| Compound | Space group | Theory | States at the Fermi level [per eV per atom] |
|---|---|---|---|
| NbV8W3 | P3m1 | r2SCAN | 0.54 |